DFT results

Mo2NbW3 [Imma] | r2SCAN (remark: metallic, and in good metals electrons carry most of the heat) | bulk over shear modulus 2.16 | longitudinal sound speed 5.60 km/s | transverse sound speed 3.00 km/s | mean sound speed 3.35 km/s | Debye temperature 395 K | minimum lattice thermal conductivity 1.0 W/(m K)